DFT results

With r2SCAN, we obtain for MgCo$_{2}$In$_{5}$ (P4$_{2}$/m, tetragonal) a bulk modulus B of 82 GPa.

With r2SCAN with HSE06 band edges, we obtain for Ge-site As in KTP-type potassium germanyl phosphate (Wyckoff site 4a, x = 0.25, y = 0.75, z = 0.81) (remark: further charges may be stable) a (+/-) CTL above the VBM of 3.83 eV and a (+/-) CTL below the CBM of 1.81 eV.